First-principles data

Calculations on Pr on Rb's site in Rb3Pr3P4S16 (P-1) (site 2i at 0.23 0.42 0.65, in the growth that favours it most) with r²SCAN+rVV10 with HSE06 band edges (remark: further charges may be stable) yield a charge-state +2 formation energy (EF at the VB maximum) of -1.37 eV, a charge-state +1 formation energy (EF at the VB maximum) of 0.83 eV and a charge-state 0 formation energy (EF at the VB maximum) of 2.73 eV.